Formula & Space group & Functional & Result \\
\hline
Zn$_{5}$Mg$_{3}$O$_{8}$ & Pm & rigid-ion Morse (force field) & unit cell volume 197.1 Å³; number of formula units Z 1 \\
HgGe$_{15}$Si$_{16}$S$_{48}$ & P1 & r2SCAN+D4 & unit cell volume (Z = 1) 1874 Å³; volume per atom 23.43 Å³ \\
LiPt2Al & I4/mmm & r2SCAN+rVV10 & unit cell volume 105.6 Å³; number of atoms in the cell 8 \\
AlTi$_{2}$N & R3m & MACE-MPA-0 (machine-learned potential) & unit cell volume (hexagonal axes, 12 atoms) 158.1 Å³ \\
Al$_{2}$ScLaO$_{6}$ & R32 & SevenNet-l3i5 (machine-learned potential) & unit cell volume (hexagonal axes) 314.9 Å³; number of atoms in the cell 30 \\
W$_{3}$Ta$_{2}$Si$_{10}$ & I4/mmm & r2SCAN meta-GGA & unit cell volume (Z = 2) 414.6 Å³ \\
Cu$_{2}$AgCo$_{2}$ & R$\bar{3}$m & EAM (force field) & unit cell volume (hexagonal axes, Z = 3) 192.5 Å³; volume per atom 12.83 Å³ \\
SrCsPSeS$_{3}$ & Pnma & r2SCAN+rVV10 & unit cell volume 806.1 Å³; number of atoms in the cell 28 \\
Au$_{2}$LiCsF$_{8}$ & Imm2 & HISS+SOC & unit cell volume (24 atoms) 444.1 Å³ \\
TiSc$_{7}$ & P$\bar{6}$m2 & r2SCAN meta-GGA & unit cell volume (8 atoms) 190.3 Å³ \\
NiCoBaAs$_{2}$ & I$\bar{4}$m2 & r2SCAN meta-GGA & unit cell volume (10 atoms) 199.2 Å³ \\
CoVSi & P$\bar{6}$2m & PET-OMat-S (machine-learned potential) & unit cell volume (9 atoms) 109.0 Å³; volume per atom 12.11 Å³ \\